Within r²SCAN+rVV10, Sr8Bi4OF2 (space group I4/mmm) is found to have a volume of 29.6 Å³ per atom.
Within r2SCAN meta-GGA, Y2NiCu (space group P21/m) is found to have a plasma frequency ωp of 3.78 eV, a root mean square (RMS) electron velocity on the Fermi surface of 4.35 ×10⁵ m/s, a ρλ of 16.0 ×10⁻¹⁶ Ω m², a smallest principal plasma frequency of 2.93 eV, a ħω_p (max) of 4.44 eV and a ρλ along the most favorable axis of 11.9 ×10⁻¹⁶ Ω m².
Within DFT-LDA, Sn2Ge3STe4 (space group Cm) is found to have a volume of 26.5 Å³ per atom.
Within r²SCAN+U, MgNiO3 (space group R-3) (at a temperature of 300 K) is found to have a phonon thermal conductivity of 25 W m-1 K-1, a phonon thermal conductivity of the isotopically pure crystal of 26 W m-1 K-1, a lattice thermal conductivity κL for 100 nm grains of 14 W m-1 K-1, a lattice thermal diffusivity αL of 8.2 mm²/s, a CV per unit volume of 3.08 MJ/(m³ K) and a heat-capacity-weighted anharmonic linewidth (% of frequency) of 0.71.
PdPtAgSb (space group F-43m) was studied in r2SCAN meta-GGA, where its shortest Pd–Ag distance equals 2.82 angstrom, its shortest Pd–Sb distance equals 2.82 angstrom and its shortest Pt–Ag distance equals 2.82 angstrom.
PtZn2Ga (space group C2/m) was studied in r2SCAN meta-GGA, where its plasma frequency ωp equals 5.71 eV, its root mean square (RMS) electron velocity on the Fermi surface equals 9.26 ×10⁵ m/s, its ρλ equals 14.8 ×10⁻¹⁶ Ω m², its smallest principal plasma frequency equals 4.48 eV, its ħω_p (max) equals 6.61 eV and its ρλ along the most favorable axis equals 11.5 ×10⁻¹⁶ Ω m².
C12H12Br2CdN2O2 (space group P-1) was studied in r²SCAN+rVV10, where its E_exfol equals 20.5 meV/Å^2, its E_exf per atom equals 26 meV atom⁻¹, its single-layer ionisation potential equals 5.22 eV and its depth of the monolayer conduction band minimum below the vacuum level equals 2.39 eV.
Within HSE06 hybrid DFT, MgAl2Se4 (space group I-4) is found to have a volume of 25.7 Å³ per atom.